GGA-PBEsol predicts that BaSrZr2O6 (space group Amm2) has a unit cell volume of 288.7 Å³, a number of formula units Z of 2 and a volume per atom of 14.43 Å³.
r²SCAN predicts that MgIn19 (space group P4/mmm, #123) has a conventional cell volume (Z = 1) of 517.8 Å³.
r²SCAN predicts that Ba4Mn2ScSbO10F (space group I4_1md, #109) has a volume of the unit cell (76 atoms) of 1091 Å³.
MEAM (force field) gives 6H-SiC a cell volume V of 124.2 Å³ and a number of atoms in the cell of 12.